DFT results

Within DFT-PBEsol, calcite-type FeBO3 (uniaxially strained by -2% along [0001]) (remark: doubtful) is found to have an electron effective mass of 1.72 m_0.
Within r²SCAN+U, Fe3(BO3)F3 (P63/m) is found to have an electron effective mass of 0.53 m_0.
Within DFT (LDA), C10H3Br2Cl2IN2 (P1) (at 2 GPa) (remark: doubtful) is found to have an electron effective mass of 2.82 m_0.
Within DFT-HSE06, Br3 Cl1 Na4 (Amm2) is found to have an electron effective mass of 0.44 m_0.
O2 Pb1 S2 Sr1 Zn2 (P3m1) was studied in rev-vdW-DF2, where its electron effective mass equals 0.28 m_0.
Within r²SCAN+U+rVV10, TlMoH2Cl8 (P-1) is found to have an electron effective mass of 2.00 m_0.
Within DFT (LDA), sodium cadmium fluoride (NaCdF3) (Pm-3m) is found to have an electron effective mass of 0.46 m_0.
Ca4BiTe2Br (P2) was studied in DFT-PBEsol (remark: doubtful), where its electron effective mass equals 0.33 m_0.
zinc manganese chloride (ZnMnCl4) (P2/m) was studied in r²SCAN+U+rVV10, where its electron effective mass equals 0.66 m_0.
Within HSE06+D3(BJ), Br1 P1 Te1 (P3m1) is found to have an electron effective mass of 0.28 m_0.
Within DFT-r2SCAN, fergusonite ErNbO4 is found to have an electron effective mass of 2.00 m_0.
Zr2Pt3Se10 (C2/m) was studied in rVV10 (remark: doubtful: the gap is so narrow that the bands may be inverted), where its electron effective mass equals 0.59 m_0.